GeHf2 in I4/mcm, tetragonal (+0.8% biaxial strain in the (110) plane) was studied in r2SCAN+SOC (remark: doubtful), where its density of states within about 0.2 eV of the Fermi energy equals 0.368 states/eV per atom.
Within DFT-PBEsol, NbRh2Zn in I4/mmm is found to have an E_form of -0.5 eV per atom.